Simulation summary

Task: estimate the r2SCAN+rVV10 result for RhPS (space group No. 198) (remark: the crystal is unstable).
Answer: reaction energy for loss of solid sulfur 1.03 eV per S atom